compound  space group  theory  result
monoclinic C5H8BrCuF2NO2  P21/m  r²SCAN+rVV10  unit cell volume (40 atoms) 412.4 Å³
orthorhombic LaPd6In6  Immm  r2SCAN meta-GGA  unit cell volume 504.1 Å³; number of formula units Z 2
Heusler MnCo2Si  Fm-3m  MACE-MPA-0 (machine-learned potential)  unit cell volume (Z = 4) 176.2 Å³
tetragonal Ba4CuAgSb2O8  I4/mmm  DFT (PBEsol)  unit cell volume (Z = 2) 581.6 Å³; volume per atom 18.17 Å³
tetragonal Na2SrGeS4  I-42m  r2SCAN meta-GGA  unit cell volume 384.0 Å³; number of formula units Z 2
orthorhombic CaAgSb  Pnma  HSE06 hybrid DFT  unit cell volume 301.9 Å³; number of atoms in the cell 12; volume per atom 25.16 Å³
trigonal boron monosulfide (BS)  P-3m1  optB86b-vdW  unit cell volume (4 atoms) 55.48 Å³; volume per atom 13.87 Å³
B2 ZrRu  Pm-3m  vdW-DF-cx  unit cell volume 33.92 Å³; number of formula units Z 1
orthorhombic GeTiO4  Cmmm  DFT (PBE)  unit cell volume 123.3 Å³; number of atoms in the cell 12
La6Ru6Zn2Cd  Immm  r2SCAN meta-GGA  unit cell volume 662.2 Å³; number of atoms in the cell 30
triclinic Bi3NbO7  P-1  HSE06 hybrid DFT  unit cell volume (Z = 2) 328.9 Å³; volume per atom 14.95 Å³
B4As3N  P-43m  MACE-MPA-0 (machine-learned potential)  unit cell volume 96.52 Å³; number of formula units Z 1